First-principles data

With r²SCAN with HSE06 band edges, we obtain for a Pm substitutional on Sr (PmSr) in Sr6ZrO8 [Fm-3m, No. 225] (in the growth that favours it most) (remark: further charges may be stable) a defect formation energy at the valence band maximum (q = +1) of -4.06 eV and a defect formation energy at the valence band maximum (q = -1) of 6.19 eV.
With r²SCAN, we obtain for CoNi6Sb [P4/mmm, No. 123] a shear modulus of 86.6 GPa, a Young's modulus of 227 GPa, a Poisson's ratio (μ) of 0.31, a crystal density of 9.51 g cm⁻³, an inverse volume compressibility of 196 GPa and a universal anisotropic index of 0.32.